Computed values

Formula, Symmetry, System, Method, Remark, Result
K3TaO8, "I-42m, tetragonal", "(001) plane strained biaxially by +1.5%, remaining dimensions unchanged", r²SCAN, doubtful: two programs disagree under PBEsol, orientationally averaged effective hole mass (harmonic average) 4.151 m_e
ordered Na0.25Li0.75H, "Pmmm, orthorhombic", under biaxial strain of +0.75% in the (100) plane, DFT-LDA, -, orientationally averaged effective hole mass (harmonic average) 0.614 m_e
BaSrTiSnO6, "P4mm, tetragonal", (1+1) SL, PBEsol+U, doubtful, orientationally averaged effective hole mass (harmonic average) 1.108 m_e
ordered Ge0.5Sn0.5SSe, -, atomically thin sheet, DFT-LDA, -, orientationally averaged effective hole mass (harmonic average) 0.434 m_e
YScGaN3, "P3m1, trigonal", -, GGA-PBEsol, -, orientationally averaged effective hole mass (harmonic average) 0.640 m_e; shear modulus (VRH average) 81.34 GPa; Young's modulus (Voigt–Reuss–Hill average) 214.3 GPa; stiffness matrix element C11 348.5 GPa; stiffness matrix element C12 140.2 GPa
ScAlN2, P-4m2, -, GGA-PBEsol, -, orientationally averaged effective hole mass (harmonic average) 1.863 m_e; shear modulus (VRH average) 58.60 GPa; Young's modulus (Voigt–Reuss–Hill average) 157.6 GPa; stiffness matrix element C11 296.5 GPa; stiffness matrix element C12 64.36 GPa
ordered Sn0.75Si0.25O2, "Immm, orthorhombic", -, GGA-PBEsol, -, orientationally averaged effective hole mass (harmonic average) 1.377 m_e; shear modulus (VRH average) 90.19 GPa; Young's modulus (Voigt–Reuss–Hill average) 235.9 GPa; highest Γ-point phonon frequency of the simulation cell 797.2 cm^-1; alloy formation enthalpy from the P42/mnm parent compounds SnO2 and SiO2 85.95 meV atom⁻¹; Hill-averaged Poisson ratio 0.308
La4LuSc3O12, P-1, +4.5% shear strain between [010] and [100], mBJ, doubtful, orientationally averaged effective hole mass (harmonic average) 1.905 m_e